| compound | space group | theory | volume [Å³ per atom] |
|---|---|---|---|
| CsRbZn2Bi2 | P4mm | DFT (PBEsol) | 33.5 |